Simulation summary

- Ba2P7Br [No. 11]: r2SCAN+rVV10 total spin moment per formula unit 0.00 μB
- Ni3CrGe2 [No. 62]: PBE total spin moment per formula unit 0.00 μB
- MnHfSb [No. 194]: r2SCAN total spin moment per formula unit 3.0 μB
- CuSbI [No. 166]: HSE06+D3 total spin moment per formula unit 0.00 μB
- rock-salt CeN: vdW-DF-cx total spin moment per formula unit 0.00 μB
- Sc2TiPt3 [Immm]: r2SCAN+rVV10 total spin moment per formula unit 0.00 μB
- YCl3 [R-3]: r2SCAN+D4 total spin moment per formula unit 0.00 μB
- ScLaBiFeO6 [R3]: PBE+U (remark: not the ground state) total spin moment per formula unit 5.0 μB
- Mg-Tschermak orthopyroxene (Al2MgSiO6): r2SCAN total spin moment per formula unit 0.00 μB
- Mo2BaO4 [No. 74]: HSE06 total spin moment per formula unit 0.00 μB
- InCd2AsTe [No. 160]: r2SCANh total spin moment per formula unit 0.00 μB
- W3B2S9 [P-62m]: HSE06+D3 total spin moment per formula unit 0.00 μB